Calculated properties

nickel zinc arsenide NiZnAs (Pmn21); DFT-PBEsol; DOS within ~0.4 eV of E_F: 0.409 states/eV per atom; energy relative to the F-43m phase: 55.27 meV/atom